Simulation summary

Task: estimate the MGGAC result for BaSr3S4 (P4/mmm).
Answer: hole mass (harmonic mean over directions) 0.644 m_e

Task: estimate the r2SCAN result for CsNaTlSb (R3m).
Answer: hole mass (harmonic mean over directions) 0.479 m_e

Q: What does r²SCAN+D3(BJ) give for Ga2TeS (R3m) (-2% uniaxial strain along [1-100]) (remark: doubtful)?
A: The hole mass (harmonic mean over directions) is 0.277 m_e.

Q: What does MGGAC give for In4Ga2P3As3 (P3m1)?
A: The hole mass (harmonic mean over directions) is 0.217 m_e.

Task: estimate the mBJ result for LuSbO4 (Cmmm) (remark: doubtful).
Answer: hole mass (harmonic mean over directions) 2.213 m_e

Q: What does r²SCAN+rVV10 give for a two-dimensional structure of RhTeCl (C2/m) (3-layer-thick film)?
A: The hole mass (harmonic mean over directions) is 3.057 m_e.

Q: What does OFR2 give for AsPO4 (Cmcm)?
A: The hole mass (harmonic mean over directions) is 0.723 m_e.

Q: What does r2SCAN give for Zn6Hg2S6TeSe (Imm2) (+1.6% biaxial strain in (001), no Poisson relaxation)?
A: The hole mass (harmonic mean over directions) is 0.290 m_e, the energy relative to the unstrained cell is 4.702 meV/atom and the mean in-plane stress, positive in tension is 2.152 GPa.

Q: What does PBEsol give for kyanite (Al2SiO5) (under uniaxial strain of -0.8% in the [100] direction)?
A: The hole mass (harmonic mean over directions) is 2.428 m_e, the energy relative to the unstrained cell is 0.685 meV/atom and the uniaxial stress, positive in tension is -2.646 GPa.

Task: estimate the r²SCAN+D3(BJ) result for In4S4TeSe (Cm) (remark: doubtful).
Answer: hole mass (harmonic mean over directions) 0.351 m_e

Task: estimate the HSE06 result for BeCdSiO4 (I-4) (with the lattice vectors of BeCdGeO4) (remark: doubtful).
Answer: hole mass (harmonic mean over directions) 1.885 m_e

Task: estimate the TASK result for KAg2PCl6 (R3) (remark: doubtful).
Answer: hole mass (harmonic mean over directions) 2.651 m_e

Task: estimate the PBEsol result for Cu2ZnSiS4 (Pc).
Answer: hole mass (harmonic mean over directions) 0.665 m_e

Task: estimate the r²SCAN+D4 result for In2Al3As2Sb3 (R3m).
Answer: hole mass (harmonic mean over directions) 0.152 m_e

Task: estimate the r2SCAN result for SiGe3C4 (Cm).
Answer: hole mass (harmonic mean over directions) 0.502 m_e and energy of mixing from SiC and GeC in the P63mc structure 9.360 meV/atom

Task: estimate the PBEsol+D3(BJ) result for C10H12N2 (P2_1/c) (at 2 gigapascals).
Answer: hole mass (harmonic mean over directions) 1.549 m_e

Task: estimate the PBEsol result for Cs4ZnCdSb2H2 (Pm) (under uniaxial strain of +1% in the [001] direction) (remark: doubtful).
Answer: hole mass (harmonic mean over directions) 0.382 m_e

Task: estimate the MS-PBEl result for Ga2F3 (C2/m) (remark: doubtful).
Answer: hole mass (harmonic mean over directions) 2.164 m_e

Q: What does GLLB-SC give for Cd2HgBeTe4 (Cm)?
A: The hole mass (harmonic mean over directions) is 0.201 m_e.

Q: What does HSE06 give for Be3HgS4 (P-43m)?
A: The hole mass (harmonic mean over directions) is 0.515 m_e, the shear modulus (Hill average) is 43.04 GPa, the Young's modulus (Hill average) is 110.8 GPa, the elastic constant C11 is 130.9 GPa, the elastic constant C12 is 64.66 GPa and the elastic constant C44 is 51.29 GPa.

Q: What does WC give for PbAl4Sb4S (R3m)?
A: The hole mass (harmonic mean over directions) is 0.239 m_e.

Q: What does GLLB-SC give for Sn2H2Cl4 (P2_1/c) (at 2 gigapascals)?
A: The hole mass (harmonic mean over directions) is 1.418 m_e.

Q: What does vdW-DF-cx give for NaBrCl2 (R-3m)?
A: The hole mass (harmonic mean over directions) is 1.525 m_e.

Task: estimate the HSE06+D3(BJ) result for CH7P7O4 (Pc) (at 4.5 gigapascals) (remark: doubtful).
Answer: hole mass (harmonic mean over directions) 1.211 m_e